DFT results

We ran r²SCAN on Zn2Ga (I4/mmm) and found that its mean net atomic charge of Zn from Bader analysis is 0.04 e and its mean net atomic charge of Ga from Bader analysis is -0.09 e.
We ran r²SCAN on rhombohedral Y3S2 (R-3m) and found that its maximum ρλ over the transport axes is 36.0 ×10⁻¹⁶ Ω m² and its spin polarisation of the current is 36 %.
We ran r²SCAN on TiVMoRh (F-43m) and found that its avg. Bader vol. (Ti) is 9.3 Å^3, its avg. Bader vol. (V) is 10.4 Å^3, its avg. Bader vol. (Mo) is 18.0 Å^3 and its avg. Bader vol. (Rh) is 19.7 Å^3.
We ran HSE on a N interstitial paired with a B atom occupying an Al lattice site in wurtzite aluminium nitride (P6_3mc) and found that its complex binding energy (B_Al^• + N_i^•• → (B_Al–N_i)^•••, energy released on pairing) is 1.74 eV, its complex binding energy (B_Al^• + N_i^• → (B_Al–N_i)^••, energy released on pairing) is 1.88 eV, its complex binding energy (B_Al^× + N_i^• → (B_Al–N_i)^•, energy released on pairing) is 1.15 eV, its complex binding energy (B_Al^× + N_i^× → (B_Al–N_i)^×, energy released on pairing) is 1.74 eV and its complex binding energy (B_Al^× + N_i′ → (B_Al–N_i)′, energy released on pairing) is 1.70 eV.